DFT results

Task: estimate the PBE+U result for AgCrMn3O8 (C2/m).
Answer: magnetic moment 0.00 μB per formula unit

Task: estimate the DFT-PBEsol result for GdI3O9 (P21/c, no. 14).
Answer: total moment μ_tot 7.00 μB per formula unit